Simulation summary

r2SCAN predicts that tetragonal YPaO4 (I41/amd, no. 141) has a bulk modulus of 210 GPa.